titanium tantalum germanide (Ti3Ta3Ge4) (space group Amm2) by r2SCAN → Ti 3d electron count per atom (filled states) 3.0, band center ε_3d − EF of occupied Ti states -1.96 eV, Ta 5d electron count per atom (filled states) 4.1, band center ε_5d − EF of occupied Ta states -2.33 eV, Ge 4s electron count per atom (filled states) 1.3, band center ε_4s − EF of occupied Ge states -9.80 eV
intermetallic Ti2RhPtGa2 (space group P-6m2) by r2SCAN → Ga 4s electron count per atom (filled states) 1.2, band center ε_4s − EF of occupied Ga states -7.41 eV, Ga 4p electron count per atom (filled states) 2.5, band center ε_4p − EF of occupied Ga states -3.51 eV
C12H22O2 (space group P21) by r²SCAN+rVV10 → C 2p electron count per atom (filled states) 3.0, DOS-weighted average of E − E_VBM over occupied C 2p states -4.20 eV, H 1s electron count per atom (filled states) 0.7, DOS-weighted average of E − E_VBM over occupied H 1s states -4.89 eV, O 2p electron count per atom (filled states) 4.8, DOS-weighted average of E − E_VBM over occupied O 2p states -3.70 eV
lanthanum magnesium iron carbide (La2MgFeC) (space group P4/mmm) by r2SCAN → C 2p electron count per atom (filled states) 3.4, band center ε_2p − EF of occupied C states -2.48 eV
intermetallic Ru2NbAl (space group P4/mmm) by r2SCAN → Ru 4d electron count per atom (filled states) 7.4, band center ε_4d − EF of occupied Ru states -2.98 eV, Nb 4d electron count per atom (filled states) 4.0, band center ε_4d − EF of occupied Nb states -3.67 eV, Al 3p electron count per atom (filled states) 2.2, band center ε_3p − EF of occupied Al states -3.73 eV
lithium protactinium neptunium oxide (Li2PaNpO6) (space group R-3) by r2SCAN → Pa 6d electron count per atom (filled states) 1.6, DOS-weighted average of E − E_VBM over occupied Pa 6d states -4.65 eV, Pa 5f electron count per atom (filled states) 1.5, DOS-weighted average of E − E_VBM over occupied Pa 5f states -3.35 eV, Np 6d electron count per atom (filled states) 1.5, DOS-weighted average of E − E_VBM over occupied Np 6d states -4.65 eV
Sr2ZrNbO6 (space group Fm-3m) by r2SCAN → Zr 4d electron count per atom (filled states) 2.0, band center ε_4d − EF of occupied Zr states -6.30 eV, Nb 4d electron count per atom (filled states) 2.8, band center ε_4d − EF of occupied Nb states -6.27 eV, O 2p electron count per atom (filled states) 5.0, band center ε_2p − EF of occupied O states -5.95 eV
Y3Cu4Ga2 (space group C2/m) by r2SCAN → Ga 4p electron count per atom (filled states) 2.7, band center ε_4p − EF of occupied Ga states -2.12 eV
RbCaGeBr5 (space group C2/c) by r²SCAN+rVV10 → Rb 4p electron count per atom (filled states) 6.0, DOS-weighted average of E − E_VBM over occupied Rb 4p states -9.72 eV, Ge 4s electron count per atom (filled states) 1.9, DOS-weighted average of E − E_VBM over occupied Ge 4s states -6.00 eV, Ge 4p electron count per atom (filled states) 1.6, Br 4p electron count per atom (filled states) 5.6
VMo2CoP4 (space group P-3m1) by r2SCAN → P 3p electron count per atom (filled states) 3.5, band center ε_3p − EF of occupied P states -4.67 eV
Sc6Ge2Se3S (space group C2/m) by r2SCAN → Se 4p electron count per atom (filled states) 4.8, band center ε_4p − EF of occupied Se states -4.71 eV, S 3p electron count per atom (filled states) 4.8, band center ε_3p − EF of occupied S states -5.39 eV
cesium potassium vanadium bromide (CsKVBr6) (space group Cm) by r²SCAN+U+rVV10 → Cs 5p electron count per atom (filled states) 6.0, DOS-weighted average of E − E_VBM over occupied Cs 5p states -6.72 eV, K 3p electron count per atom (filled states) 6.0, DOS-weighted average of E − E_VBM over occupied K 3p states -12.62 eV, V 3d electron count per atom (filled states) 3.4, DOS-weighted average of E − E_VBM over occupied V 3d states -2.44 eV